Calculated properties

Formula  Space group  Method  Result
Ti8V  I4/mmm  DFT (PBEsol)  cell volume V (Z = 2) 290.2 Å³
AuCl  I41/amd  r2SCAN meta-GGA  cell volume V 413.9 Å³; number of atoms in the cell 16; volume per atom 25.87 Å³
LaCuSi3  I4mm  r2SCAN meta-GGA  cell volume V (Z = 2) 177.8 Å³
CaAuP  I-4m2  PET-OMat-S (machine-learned potential)  cell volume V (Z = 4) 259.8 Å³; volume per atom 21.65 Å³
PtBa  P63/mmc  DFT (PBEsol)  cell volume V 116.4 Å³; number of atoms in the cell 4
FeCoPtNi  Pmmm  EAM (force field)  cell volume V 46.91 Å³; number of atoms in the cell 4
SrAuH3  R3m  HSE06 hybrid DFT  cell volume V (hexagonal axes, 15 atoms) 218.9 Å³; volume per atom 14.59 Å³
half-Heusler NiMnSb  F-43m  DFT (PBEsol)  cell volume V (12 atoms) 197.1 Å³; volume per atom 16.42 Å³
HfNbV4  R-3m  DFT (PBE)  cell volume V (hexagonal axes, Z = 6) 566.6 Å³
Zn2ScTi2TaO10  Pbcm  r2SCAN meta-GGA  cell volume V (Z = 4) 772.5 Å³
Pb3HfSn2O9  P-3  r2SCAN+rVV10  cell volume V 492.3 Å³; number of atoms in the cell 30; volume per atom 16.41 Å³
CsW2O6  Fd-3m  r2SCAN meta-GGA  cell volume V 1104 Å³; number of formula units Z 8
InGaSe3  P63/mmc  DFT (PBEsol)  cell volume V 246.6 Å³; number of formula units Z 2
TiV2O4  Fd-3m  r2SCAN+U  cell volume V 618.8 Å³; number of formula units Z 8; volume per atom 11.05 Å³
SiC  P-4m2  DFT-LDA  cell volume V 83.22 Å³; number of atoms in the cell 8
In5AlP3Sb3  P3m1  r2SCAN meta-GGA  cell volume V (12 atoms) 351.5 Å³